DFT results

[r²SCAN] HfNiRu2B (P4/mmm): plasma frequency = 3.01 eV, rms Fermi velocity = 4.45 ×10⁵ m/s, resistivity times mean free path = 26.0 ×10⁻¹⁶ Ω m², lowest plasma frequency = 1.84 eV, highest plasma frequency = 3.45 eV, resistivity times mean free path along best axis = 20.2 ×10⁻¹⁶ Ω m²
[r²SCAN] stannite GaZn2CuSe4 (I-42m, No. 121), T/K = 600: frequency below which heat is carried in 100 nm grains (50%) = 48 cm-1, frequency below which heat is carried in 100 nm grains (90%) = 102 cm-1